r2SCAN run on O9 P3 Ru1 in C2/c, No. 15 finished: field gradient Vzz (Ru) = -20.8 ×10²¹ V/m², field gradient's asymmetry (Ru) = 0.11, quadrupole coupling size (Ru) = 231 MHz, highest NQR line (Ru) = 69.3 MHz
r2SCAN run on Ag4 Ba3 Pd2 in C2/m, No. 12 finished: field gradient Vzz (Pd) = 6.99 ×10²¹ V/m², field gradient's asymmetry (Pd) = 0.01, quadrupole coupling size (Pd) = 112 MHz, highest NQR line (Pd) = 33.5 MHz